DFT results

* non-crystalline Hf₀.₅₁La₀.₂₉Sc₀.₂O₁.₂₉₈N₀.₃₀₅: r2SCAN+rVV10 (remark: a learned potential made the glass; this method failed its lab check; its conductivities tend to be low) thermal conductivity (Allen-Feldman, 600 K) 0.885 W m⁻¹ K⁻¹
* alpha-CuAlCl₄, Al-on-Cu antisite (Al_Cu): r2SCAN with HSE06 band edges (remark: further charges may be stable) number of unpaired electrons (q = +2) 0.00, number of unpaired electrons (q = +1) 1, number of unpaired electrons (q = 0) 0.00
* monoclinic Ag₁₁V₁₂O₃₆ [Cm]: r2SCAN (remark: the magnetic order is undecided) maximum magnetic moment on an individual atom 0.31 μB, min(E_non-FM) − E_FM -3 meV per magnetic atom
* AlSb₀.₀₆₂₅As₀.₉₃₇₅/GaP₀.₂₅As₀.₇₅ heterostructure, strained to GaAs (001): HSE06 + SOC conduction band offset ΔE_c (positive if lower in the first layer) 0.076 eV, valence band offset ΔE_v (positive if lower in the second layer) -0.348 eV, theoretical energy gap of the first layer 1.778 eV, theoretical energy gap of the second layer 1.506 eV
* cubic IrPS [P2₁3], +2.4% [001] uniaxial strain: HSE06 theoretical E_g 2.70 eV
* rhombohedral Sc₃ZrAl₈(01-12) surface [R3m], terminated by 2 Sc over 2 Al and, on the other side, terminated by 6 Al over ScZr: r2SCAN average surface formation energy 1.46 J m-2, mean direction-averaged surface stress (tensile positive) 1.5 N/m
* monoclinic C₈H₈B₂F₄ [P2₁/c]: r2SCAN+rVV10 B/G ratio 2.61, longitudinal sound velocity v_L 3.52 km/s, sound velocity v_T (shear mode) 1.77 km/s, mean sound speed 1.99 km/s, Θ_D 282 K, minimum lattice thermal conductivity 0.89 W m⁻¹ K⁻¹
* rhombohedral Li₄HgSb₂ [R-3m]: r2SCAN + SOC r²SCAN bandgap including SOC 0.51 eV
* monoclinic YRh₂Sb [P2₁/m]: r2SCAN Y 4d PDOS at E_F (states/eV/Y atom) 0.33, Rh 4d PDOS at E_F (states/eV/Rh atom) 0.49, Sb 5s PDOS at E_F (states/eV/Sb atom) 0.026, Sb 5p PDOS at E_F (states/eV/Sb atom) 0.29
* a-Al₀.₇Lu₀.₃O₀.₉₁N₀.₃₉/gallium nitride interface: r2SCAN with hybrid band edges (remark: a learned potential made the glass) hole barrier height 0.227 eV
* monoclinic Ca₂Mg₃Ag₂ [C2/m]: r2SCAN ρ × λ (worst axis) 20.8 ×10⁻¹⁶ Ω m²
* Fm-3m PbSe(110) on Fd-3m C(110): r2SCAN+rVV10 with HSE06 band edges valence band offset ΔE_v (positive if lower in the substrate) 1.27 eV